Calculated properties

## A15 Ti3Hg (Pm-3n)
DFT-PBE results
cell volume V (Z = 2): 140.2 Å³

## ordered Ga0.5Al1.5NSb (P-4m2)
DFT (r2SCAN) results
volume of the unit cell (8 atoms): 147.1 Å³

## NaRbSeO4 (I-4)
DFT-PBEsol results
unit cell volume: 305.2 Å³
number of atoms in the cell: 14

## Cs2PbBi2Te5 (R3m)
r2SCAN+rVV10 results
cell volume V (hexagonal axes, Z = 3): 1176 Å³

## ordered Mg0.5Zn0.5O (P4/mmm)
vdW-DF-cx results
conventional cell volume (4 atoms): 39.08 Å³
volume per atom: 9.770 Å³

## Nb3Bi (Pm-3n)
r2SCAN+rVV10 results
unit cell volume (8 atoms): 152.2 Å³

## Sr6Ca5Mg (Immm)
DFT (r2SCAN) results
volume of the conventional unit cell: 1139 Å³
number of atoms in the cell: 24

## NaCu3HfSe4 (P-43m)
DFT-PBEsol results
unit cell volume (9 atoms): 206.3 Å³

## Hf2ZnN (R-3m)
mBEEF results
volume of the conventional unit cell (hexagonal axes, 12 atoms): 181.0 Å³

## Cr3Fe3GaBi (Pm)
DFT-PBEsol results
cell volume (8 atoms): 104.0 Å³

## Cs2Mg2CuAgSe4 (C2/m)
DFT (LDA) results
volume of the unit cell: 539.5 Å³
number of atoms in the cell: 20

## ScGaCo2 (I4/mmm)
HISS results
cell volume: 101.3 Å³
number of atoms in the cell: 8

## Bi2O2Te (I4/mmm)
DFT-PBEsol results
volume of the unit cell (10 atoms): 199.3 Å³

## LuVF6 (C2/m)
r2SCAN+U results
unit-cell volume: 258.6 Å³
number of atoms in the cell: 16

## Lu15UW7SbO48 (P1)
r2SCANh results
conventional cell volume (Z = 1): 868.3 Å³

## ZrAu2 (I4/mmm)
DFT (LDA) results
cell volume V (Z = 2): 106.8 Å³

## CaMg2Cu2 (P-1)
DFT (LDA) results
cell volume (5 atoms): 101.9 Å³
volume per atom: 20.37 Å³

## Ba2CrNbO6 (Fm-3m)
r2SCAN+U results
conventional cell volume: 523.6 Å³
number of atoms in the cell: 40

## AlPbO3 (P-31m)
DFT (LDA) results
unit cell volume (Z = 2): 140.8 Å³

## Sc2GeSe5 (C2/c)
r2SCAN+rVV10 results
volume of the conventional unit cell: 1538 Å³
number of atoms in the cell: 64
volume per atom: 24.03 Å³

## InS (C2/m)
rev-vdW-DF2 results
conventional cell volume: 630.2 Å³
number of formula units Z: 12

## K2AlF5 (P4/mmm)
DFT (r2SCAN) results
cell volume V: 128.5 Å³
number of formula units Z: 1

## half-Heusler NbIrGe
DFT-PBEsol results
unit cell volume (12 atoms): 211.1 Å³
volume per atom: 17.60 Å³

## dhcp Pd
DFT-PBEsol results
conventional cell volume: 58.24 Å³
number of atoms in the cell: 4

## Ca3VN3 (Cmcm)
hybrid DFT (HSE06) results
unit cell volume (Z = 4): 441.9 Å³
volume per atom: 15.78 Å³

## Ag3In2GaO6 (C2/m)
DFT-PBEsol results
unit cell volume (24 atoms): 328.4 Å³

## C18H12N6NiS4 (P-1)
rVV10 results
cell volume: 505.2 Å³
number of atoms in the cell: 41

## BaAu2As2 (P21/m)
DFT-PBEsol results
conventional cell volume: 224.1 Å³
number of atoms in the cell: 10

## cubic ZnS
DFT-PBE results
unit cell volume (Z = 4): 161.7 Å³

## PtPdNi2Si2 (P3m1)
SCAN results
conventional cell volume: 78.44 Å³
number of atoms in the cell: 6
volume per atom: 13.07 Å³

## 1T-MnSe2
rVV10 results
unit-cell volume (3 atoms): 63.39 Å³

## stannite Cu2ZnGeSe4
DFT-PBEsol results
cell volume V: 343.3 Å³
number of atoms in the cell: 16
volume per atom: 21.46 Å³